1. rubidium gadolinium silver telluride RbGd₂Ag₃Te₅ (Cmcm): r2SCAN+rVV10 cell volume V (Z = 4) 1338 Å³
2. niobium oxide Nb₆O (C2/m): r²SCAN cell volume V 230.2 Å³, number of formula units Z 2
3. lutetium copper silicide LuCu₂Si (Cmcm): r²SCAN cell volume V (16 atoms) 247.4 Å³, volume per atom 15.46 Å³
4. TiNbAl₂ intermetallic (Amm2): r²SCAN cell volume V 132.4 Å³, number of atoms in the cell 8
5. Ni₃Cu₃Zn intermetallic (P6₃/m): r²SCAN cell volume V 156.7 Å³, number of formula units Z 2
6. cobalt boride CoB (Cmcm): r2SCAN-L cell volume V 61.76 Å³, number of atoms in the cell 8
7. L12 MnPt₃ (Pm3̄m): r²SCAN cell volume V (4 atoms) 59.72 Å³
8. FeCuAl intermetallic (P4/nmm): r2SCAN+rVV10 cell volume V (Z = 2) 73.26 Å³
9. antiperovskite Sc₃BPb: PET-OMAD-S (machine-learned potential) cell volume V 99.15 Å³, number of formula units Z 1
10. wurtzite LaN (P6₃mc): PET-MAD-S 1.6 (machine-learned potential) (remark: doubtful: it relaxed to a cell whose proportions differ from the given one's by over 8%) cell volume V 83.08 Å³, number of formula units Z 2
11. MgNiGe₂O₆ (R3): r²SCAN cell volume V (hexagonal axes) 289.5 Å³, number of atoms in the cell 30
12. SnSiO4 (Ima2): GGA-PBEsol cell volume V 565.1 Å³, number of formula units Z 4
13. sodium iridium nitride Na₂IrN (P3̄m1): r²SCAN cell volume V 70.32 Å³, number of formula units Z 1, volume per atom 17.58 Å³
14. titanium niobium silicide TiNbSi₂ (C2/m): r²SCAN cell volume V (Z = 2) 121.4 Å³
15. copper silver aluminum telluride CuAgAl₂Te₄ (Ama2): PET-MAD-S 1.6 (machine-learned potential) cell volume V (32 atoms) 937.2 Å³
16. antiperovskite Ti₃InN: PET-OMat-S (machine-learned potential) cell volume V 74.31 Å³, number of formula units Z 1
17. europium telluride EuTe (Fm3̄m): GGA-PBEsol cell volume V 258.8 Å³, number of atoms in the cell 8, volume per atom 32.35 Å³
18. ZnRh₃ intermetallic (P6̄m2): GGA-PBEsol cell volume V 53.83 Å³, number of formula units Z 1, volume per atom 13.46 Å³
19. Sc₂PdRh intermetallic (P4/mmm): r²SCAN cell volume V 276.4 Å³, number of atoms in the cell 16
20. LiLaBi₂ intermetallic (P4/nmm): GGA-PBE cell volume V (Z = 2) 228.9 Å³
21. AsSe (P2₁/c): PET-OMAD-S+D3(BJ) (machine-learned potential) cell volume V 716.3 Å³, number of atoms in the cell 32
22. Ag2CuS2 (Immm): r²SCAN cell volume V 199.0 Å³, number of atoms in the cell 10
23. La₂Ru₂Sn intermetallic (C2/c): r²SCAN cell volume V 475.2 Å³, number of formula units Z 4
24. Ge₂Si₃ (Imm2): GGA-PBEsol cell volume V 420.3 Å³, number of atoms in the cell 20
25. magnesium sulfide MgS (R3m): GGA-PBE cell volume V (hexagonal axes) 968.0 Å³, number of formula units Z 21, volume per atom 23.05 Å³
26. Pb₄STe₃ (C2/m): PET-OMat-S (machine-learned potential) cell volume V 531.1 Å³, number of atoms in the cell 16
27. hafnium titanium silicide Hf₂TiSi₂ (P4/mbm): PET-OMat-S (machine-learned potential) cell volume V (10 atoms) 172.7 Å³
28. YCrRh₆ intermetallic (P4/mmm): PET-OMat-S (machine-learned potential) cell volume V (8 atoms) 120.0 Å³, volume per atom 15.00 Å³
29. Ta₂W₃ intermetallic (R3̄m): GGA-PBEsol cell volume V (hexagonal axes, Z = 3) 245.3 Å³
30. TaAuZn₄ intermetallic (P6/mmm): SevenNet-0 (machine-learned potential) cell volume V (6 atoms) 93.19 Å³
31. ScGa intermetallic (P4/mmm): r²SCAN cell volume V (2 atoms) 37.18 Å³, volume per atom 18.59 Å³
32. LiTaSiO5 (P21/c): r²SCAN cell volume V 382.1 Å³, number of formula units Z 4